First-principles data

Compound; Symmetry; Theory; Remark; Result
Sr2ZrHfO6; P4/mmm; SevenNet-l3i5 (machine-learned potential); -; "volume of the unit cell (10 atoms) 144.9 Å³; volume per atom 14.49 Å³"
Ba7BiCu4Ir4O24; P42; r2SCAN+U; -; "volume of the conventional unit cell 1070 Å³; number of atoms in the cell 80"
MgZnSnO4; Imma; rigid-ion Morse (force field); -; unit cell volume (Z = 4) 320.8 Å³
trimanganese dinitride (Mn3N2); I4/mmm; DFT (PBE); -; "cell volume 97.80 Å³; number of formula units Z 2; volume per atom 9.780 Å³"
BaCaSn2O6; P4/mmm; r2SCAN meta-GGA; -; "cell volume 135.7 Å³; number of formula units Z 1"
zinc metasilicate (ZnSiO3); C2/m; DFT (PBEsol); -; "unit cell volume 189.5 Å³; number of formula units Z 4; volume per atom 9.476 Å³"
A7 elemental antimony; -; PBEsol+D3; -; unit cell volume (hexagonal axes, 6 atoms) 174.3 Å³
La2Ag3Pd; Pmm2; SevenNet-0 (machine-learned potential); -; unit cell volume (Z = 1) 146.9 Å³
indium orthovanadate (InVO4); F-43m; SevenNet-0 (machine-learned potential); -; "unit cell volume 663.9 Å³; number of atoms in the cell 24"
GeSi2N4; Pm; GFN1-xTB (tight binding); -; "cell volume V 165.4 Å³; number of atoms in the cell 14"
GaNbF6; R-3; r2SCAN meta-GGA; -; unit cell volume (hexagonal axes, 24 atoms) 421.9 Å³
Cu8Ag; I4/mmm; HSE06 hybrid DFT; -; "unit cell volume (18 atoms) 227.6 Å³; volume per atom 12.64 Å³"
TiNbRh4Al2; Pmm2; GAM; -; "conventional cell volume 119.5 Å³; number of formula units Z 1"
Rb4Mg2SnSi; Amm2; r2SCAN meta-GGA; -; "unit cell volume 652.6 Å³; number of formula units Z 2"
rutile germanium oxide; P42/mnm; rigid-ion Morse (force field); -; volume of the conventional unit cell (6 atoms) 56.42 Å³
B2 IrAl; Pm-3m; MS1; -; unit-cell volume (2 atoms) 26.62 Å³
Co2AgSb4; R-3m; r2SCAN meta-GGA; -; "cell volume V (hexagonal axes) 422.6 Å³; number of atoms in the cell 21"
MgZn4SSe4; I-4m2; r2SCAN+rVV10; -; unit cell volume (20 atoms) 449.0 Å³
MgLaY; I4mm; r2SCAN meta-GGA; -; "unit cell volume (Z = 2) 190.5 Å³; volume per atom 31.75 Å³"
Cs3PtO2; Pnnm; r2SCAN+rVV10; -; "volume of the conventional unit cell (12 atoms) 338.2 Å³; volume per atom 28.18 Å³"
V5B6; Cmmm; r2SCAN meta-GGA; -; "unit cell volume (22 atoms) 189.6 Å³; volume per atom 8.620 Å³"
ZrFe4SiGe; Cmmm; r2SCAN meta-GGA; doubtful; "unit cell volume (Z = 4) 386.0 Å³; volume per atom 13.79 Å³"
LiBaSr2CuSc2O5Te2; I-4m2; r2SCAN meta-GGA; -; cell volume (28 atoms) 497.0 Å³
LuRu3B2; P6/mmm; r2SCAN meta-GGA; -; "conventional cell volume 77.10 Å³; number of atoms in the cell 6; volume per atom 12.85 Å³"